Computed values

Q: What does DFT-r2SCAN give for Y2AsSe (I41/amd)?
A: The imaginary dielectric function ε_2 (interband only) at 0.5 eV is 18, the imaginary dielectric function ε_2 (interband only) at 0.75 eV is 5.6, the imaginary dielectric function ε_2 (interband only) at 1 eV is 2.4, the imaginary dielectric function ε_2 (interband only) at 1.25 eV is 1.2, the imaginary dielectric function ε_2 (interband only) at 1.5 eV is 0.79 and the imaginary dielectric function ε_2 (interband only) at 2 eV is 0.67.